Calculated properties

LDA predicts that L12 PtNi₃ (Pm3̄m) has a volume of the unit cell (4 atoms) of 45.40 Å³ and a volume per atom of 11.35 Å³.
PET-MAD-S 1.6 (machine-learned potential) predicts that PtSn₄ (Ccce) has a volume of the unit cell of 480.5 Å³, a number of formula units Z of 4 and a volume per atom of 24.03 Å³.
optB86b-vdW gives alpha-bismuth(III) telluride a volume of the unit cell (hexagonal axes, 15 atoms) of 525.5 Å³ and a volume per atom of 35.03 Å³.
r²SCAN predicts that Mg₄IrPtAl₂ (P6̄m2) has a volume of the unit cell of 140.7 Å³, a number of formula units Z of 1 and a volume per atom of 17.59 Å³.
HSE06 predicts that CoPt₂Rh₁₂ (I4/m) has a volume of the unit cell of 410.8 Å³ and a number of atoms in the cell of 30.
r²SCAN+rVV10 predicts that Al₄As₂S₃ (Cc) has a volume of the unit cell (Z = 8) of 1612 Å³.
PBEsol gives Lu3Zn4Si2 (P-62m) a volume of the unit cell (Z = 1) of 155.2 Å³.
LDA gives Ir2CuAgAl4 (C222) a volume of the unit cell (Z = 2) of 217.7 Å³ and a volume per atom of 13.61 Å³.
PBEsol predicts that Y2RuF2 (I4/mmm) has a volume of the unit cell (10 atoms) of 157.7 Å³.
r²SCAN predicts that YbFe₂O₄ (C2/m) has a volume of the unit cell (14 atoms) of 168.4 Å³.
r²SCAN predicts that InBiO4 (P2/c) has a volume of the unit cell of 156.7 Å³, a number of formula units Z of 2 and a volume per atom of 13.06 Å³.
PBEsol gives magnesium metagermanate ilmenite a volume of the unit cell (hexagonal axes, 30 atoms) of 293.3 Å³.
r²SCAN predicts that NbInS₂ (P6̄m2) has a volume of the unit cell (Z = 1) of 83.59 Å³.
PET-OMAD-S (machine-learned potential) gives NaInGeS₄ (P6₃) a volume of the unit cell (14 atoms) of 401.4 Å³.
PBEsol predicts that V₄CN₃ (Cmmm) has a volume of the unit cell (16 atoms) of 137.4 Å³ and a volume per atom of 8.587 Å³.
N12 predicts that cubic antiperovskite Sr₃SnO has a volume of the unit cell (Z = 1) of 132.6 Å³ and a volume per atom of 26.53 Å³.
r²SCAN gives Sr₂N (distrontium nitride) (R3̄m) a volume of the unit cell (hexagonal axes, 9 atoms) of 268.2 Å³.
PET-OMat-S (machine-learned potential) predicts that HfZr₂SiO₈ (I4̄2m) has a volume of the unit cell of 260.5 Å³ and a number of atoms in the cell of 24.
r²SCAN+rVV10 predicts that Na3AsO3S (R3c) has a volume of the unit cell (hexagonal axes, Z = 6) of 740.6 Å³ and a volume per atom of 15.43 Å³.
HSE06 gives MgTi₂Cu₃ (P4/mmm) a volume of the unit cell (Z = 1) of 89.77 Å³.
r²SCAN gives W₃Pb (Pm3̄n) a volume of the unit cell of 138.6 Å³ and a number of atoms in the cell of 8.
r²SCAN gives Bi2MgO6 (P-31m) a volume of the unit cell (Z = 1) of 115.7 Å³.
PBEsol predicts that CaSiN₂ (calcium silicon nitride) (I4̄2d) has a volume of the unit cell of 190.2 Å³, a number of atoms in the cell of 16 and a volume per atom of 11.89 Å³.
SevenNet-0 (machine-learned potential) gives Sr₃TeS₆ (C2/m) a volume of the unit cell (20 atoms) of 539.8 Å³.